Compound, Space group, Case, Method, H adsorption energy (RPA) [eV]
Pb1 Pd3, Pm-3m, "(111) facet, sites: 1", "RPA, on RPBE's structures", -0.62